Compound	Symmetry	Functional	Plasma energy ħω_p [eV]	√⟨v_F²⟩ [×10⁵ m/s]	ρ0λ product [×10⁻¹⁶ Ω m²]	Lowest Drude plasma frequency [eV]	Largest principal value of ωp [eV]	Best-axis ρλ [×10⁻¹⁶ Ω m²]
Rh₄NiV₅	Pmmm, No. 47	r²SCAN	3.92	3.08	10.8	2.97	4.61	7.97
TaNiIr	Cmcm	r²SCAN	4.16	4.28	13.1	2.76	5.00	9.15